First-principles data

Compound; Symmetry; System; Functional; Result
rhombohedral LaInAl2O6; R32; -; DFT-PBEsol; "lowest optical phonon at the zone centre (negative if imaginary) -107.6 cm⁻¹; mean electronic relative permittivity 4.791; long-wavelength refractive index (mean over directions) 2.189"
tetragonal TiAuIn2; P4/mmm; -3.6% uniaxial strain along [001]; DFT-PBEsol; lowest optical phonon at the zone centre (negative if imaginary) 58.16 cm⁻¹
orthorhombic AtCl3; Cmc2_1; +5.4% shear strain between [100] and [001]; r²SCAN+D3(BJ); lowest optical phonon at the zone centre (negative if imaginary) 27.69 cm⁻¹
rhombohedral In3GaAlSb5; R3m; +3% shear strain between [0001] and [1-100]; PET-OMAD-S (machine-learned potential); lowest optical phonon at the zone centre (negative if imaginary) 25.75 cm⁻¹
orthorhombic HgSn3Te3Se; Amm2; on the lattice of PbSn3Te3Se; PET-OMAD-S (machine-learned potential); lowest optical phonon at the zone centre (negative if imaginary) -55.29 cm⁻¹
TlSbF6; C2/m; -1% biaxial strain in the (001) plane; DFT-PBEsol; "lowest optical phonon at the zone centre (negative if imaginary) 25.45 cm⁻¹; mean electronic relative permittivity 2.276; long-wavelength refractive index (mean over directions) 1.509"
tetragonal Pd5CuCd4; P4/mmm; -; PET-OMat-S (machine-learned potential); lowest optical phonon at the zone centre (negative if imaginary) 46.07 cm⁻¹
tetragonal Ta4Rh4Ga2BiSb; I-4; -; DFT-HSE06; lowest optical phonon at the zone centre (negative if imaginary) 97.10 cm⁻¹
tetragonal AuAg3; I4/mmm; -; vdW-DF3-opt2; lowest optical phonon at the zone centre (negative if imaginary) 94.30 cm⁻¹
antiperovskite Y3TlC; -; -; rev-vdW-DF2; lowest optical phonon at the zone centre (negative if imaginary) 78.75 cm⁻¹
KSr2O6I; R-3; -; r²SCAN+D4; "lowest optical phonon at the zone centre (negative if imaginary) 93.01 cm⁻¹; mean electronic relative permittivity 3.089; long-wavelength refractive index (mean over directions) 1.758; birefringence (extraordinary less ordinary index) 0.006"
MgAg5; F-43m; -; MACE-MPA-0 (machine-learned potential); lowest optical phonon at the zone centre (negative if imaginary) -44.98 cm⁻¹
orthorhombic Se; Cmcm; -; optB88-vdW; lowest optical phonon at the zone centre (negative if imaginary) 28.60 cm⁻¹
tetragonal In2GaAl2As5; I-4m2; -; SevenNet-l3i5 (machine-learned potential); lowest optical phonon at the zone centre (negative if imaginary) 47.55 cm⁻¹
cubic Sr2LuPO6; Fm-3m; started as Fm-3m; DFT-PBEsol; "lowest optical phonon at the zone centre (negative if imaginary) 51.64 cm⁻¹; mean electronic relative permittivity 4.157; long-wavelength refractive index (mean over directions) 2.039; birefringence (extraordinary less ordinary index) 0.000"
orthorhombic PtGe2; Pnnm; -; DFT-HSE06; lowest optical phonon at the zone centre (negative if imaginary) 74.86 cm⁻¹